Simulation summary

compound & space group & case & theory & E$_{SS}$ − E$_V$ (filled surface states) [eV] & mean in-plane tensile surface stress [N/m] \\
\hline
tetragonal nickel niobium oxide NiNb$_2$O$_6$(110) & #136 & terminated by 2 O, with O beneath & r2SCAN+U & 0.45 & 0.5 \\
tetragonal In$_2$S$_4$Te(101) & #87 & S-terminated, with In, S and Te beneath & r2SCAN+rVV10 & 0.11 & -0.5 \\